Simulation summary

CuAg3 (space group Pm-3m, no. 221) by rMS-RPBEl => unit-cell volume 63.52 Å³, number of formula units Z 1